At the PET-OMat-S (machine-learned potential) level, Al7Nb in Fm-3m, #225 shows a unit cell volume of 524.2 Å³ and a number of formula units Z of 4.

At the PBEsol level, Pd2Hf in P6/mmm, #191 shows a cell volume V (3 atoms) of 49.76 Å³.

At the MACE-MPA-0 (machine-learned potential) level, MnCuSb in P4/nmm, #129 shows a unit cell volume of 105.0 Å³ and a number of atoms in the cell of 6.

According to PBE, Ni8Hf6Be15 in Fm-3m, #225 has a volume of the unit cell of 1313 Å³ and a number of atoms in the cell of 116.

According to HSE06, AuGeSb in P213, #198 has a conventional cell volume of 264.3 Å³ and a number of atoms in the cell of 12.

According to revPBE, hcp elemental lithium in P63/mmc, #194 has a unit cell volume of 41.39 Å³, a number of atoms in the cell of 2 and a volume per atom of 20.69 Å³.

At the optB88-vdW level, CuLa2C in Immm, #71 shows a unit cell volume of 200.7 Å³ and a number of formula units Z of 2.

At the PBE+U level, FeCsO2 in I-42d, #122 shows a cell volume V of 305.0 Å³, a number of atoms in the cell of 16 and a volume per atom of 19.06 Å³.

According to LDA, Bi3Ga4Sb in P-43m, #215 has a unit cell volume of 243.5 Å³ and a number of atoms in the cell of 8.

According to PET-OMat-S (machine-learned potential), AlGa2N3 in Imm2, #44 has a cell volume (Z = 2) of 136.4 Å³.

According to PET-OMat-S (machine-learned potential), SrKH3 in Pm-3m, #221 has a conventional cell volume of 98.72 Å³ and a number of formula units Z of 1.

According to HSE06, caesium uranate in Cmmm, #65 has a cell volume V (Z = 2) of 376.3 Å³ and a volume per atom of 26.88 Å³.